{"compound": "Ti6Cu4In5Pb", "space_group": "Amm2", "method": "r²SCAN+rVV10", "volume of the unit cell [Å³]": 550.2, "number of atoms in the cell": 32}